DFT results

Formula & Space group & Method & r2SCAN electron-phonon resistivity at 300 K in the lowest-resistivity direction [uOhm cm] & Ratio of the largest to the smallest principal resistivity calculated with r2SCAN & r2SCAN electron-phonon resistivity at 77 K in the Ziman approximation [uOhm cm] & Temperature coefficient of the phonon-limited resistivity at 300 K in r2SCAN [% per K] & r2SCAN Drude scattering time τ at 300 K [fs] & Unscreened plasma frequency ω$_p$ from the r²SCAN functional [eV] \\
\hline
Ho$_3$N$_2$Se & P6$_3$/mmc & r²SCAN & 16.89 & 67.00 & 2.90 & 0.409 & 15.5 & 3.55 \\